Computed values

TM run on La2OTe2 (Ibam) finished: volume of the unit cell (Z = 4) = 555.1 Å³
r2SCAN+rVV10 run on FeSi2C6P6 (P-31m) finished: conventional cell volume = 266.6 Å³, number of formula units Z = 1
GGA-PBEsol run on rhombohedral ordered SnS1.5Se0.5 (R-3m) finished: unit cell volume (hexagonal axes, 36 atoms) = 862.6 Å³
GGA-PBEsol run on RbKCa2Sb2 (P4mm) finished: unit cell volume = 233.6 Å³, number of atoms in the cell = 6, volume per atom = 38.93 Å³
SCAN run on tetragonal Na2CdSbH (P4/mmm) finished: unit-cell volume = 96.28 Å³, number of atoms in the cell = 5
GGA-PBEsol run on orthorhombic GeHfO4 (Cmmm) finished: conventional cell volume (12 atoms) = 131.8 Å³
MACE-MPA-0 (machine-learned potential) run on tetragonal ordered MgS0.4Te0.6 (I-4m2) finished: cell volume V (20 atoms) = 593.2 Å³, volume per atom = 29.66 Å³
r²SCAN run on tetragonal PbSnS2 (P4/mmm) finished: conventional cell volume = 102.6 Å³, number of atoms in the cell = 4, volume per atom = 25.65 Å³
BEEF-vdW run on tetragonal Ti5CuAl4 (P4/mmm) finished: unit cell volume (10 atoms) = 158.3 Å³, volume per atom = 15.83 Å³
Stillinger-Weber (force field) run on tetragonal Zn4TeSe2S (P-42m) finished: unit cell volume = 188.5 Å³, number of formula units Z = 1
r²SCAN run on tetragonal TaCoNi2 (P4/mmm) finished: unit cell volume = 47.46 Å³, number of formula units Z = 1
r²SCAN run on orthorhombic HfZrGe2O8 (Amm2) finished: unit-cell volume = 256.2 Å³, number of formula units Z = 2
N12 run on LaPtSb (P63mc) finished: unit-cell volume = 144.3 Å³, number of atoms in the cell = 6
GGA-PBEsol run on InNaO (P4/mmm) finished: unit cell volume = 49.74 Å³, number of formula units Z = 1
PBE+D3(BJ) run on trigonal NbSbI (P3m1) finished: unit cell volume (Z = 1) = 75.93 Å³
optB88-vdW run on L12 TiPt3 (Pm-3m) finished: cell volume V (Z = 1) = 61.75 Å³